Computed values

We ran r²SCAN+rVV10 on Br₄K₁₀O₃ (I4/mmm, #139) and found that its number of electrons in occupied 3p states per K atom is 6.0, its centre of gravity of the occupied K 3p states with respect to the top of the valence band is -14.08 eV, its number of electrons in occupied 2p states per O atom is 5.4, its centre of gravity of the occupied O 2p states with respect to the top of the valence band is -0.52 eV, its number of electrons in occupied 4p states per Br atom is 5.7 and its centre of gravity of the occupied Br 4p states with respect to the top of the valence band is -4.08 eV.

We ran r2SCAN on titanium tin nitride (Ti₅Sn₃N) (P6₃/mcm, #193) and found that its number of electrons in occupied 3d states per Ti atom is 2.9, its titanium 3d band centre (filled states only, Fermi level at zero) is -1.80 eV, its number of electrons in occupied 5s states per Sn atom is 1.4, its tin 5s band centre (filled states only, Fermi level at zero) is -8.12 eV, its number of electrons in occupied 5p states per Sn atom is 3.1 and its tin 5p band centre (filled states only, Fermi level at zero) is -3.06 eV.

When scandium tantalum aluminum carbide (Sc₂Ta₄Al₃C₃) (C2/c, #15) is calculated with r2SCAN, the number of electrons in occupied 3d states per Sc atom is 1.8, the scandium 3d band centre (filled states only, Fermi level at zero) is -2.46 eV, the number of electrons in occupied 5d states per Ta atom is 3.9, the tantalum 5d band centre (filled states only, Fermi level at zero) is -3.31 eV, the number of electrons in occupied 3p states per Al atom is 2.4 and the aluminum 3p band centre (filled states only, Fermi level at zero) is -3.27 eV.

We ran r2SCAN on Ni2Sc3B2N3 (I4/mmm) and found that its number of electrons in occupied 2p states per N atom is 4.2 and its nitrogen 2p band centre (filled states only, Fermi level at zero) is -4.67 eV.